First-principles data

Tl2AsBi (space group I-42d, no. 122) / DFT (PBEsol) / volume of the unit cell (16 atoms) 559.1 Å³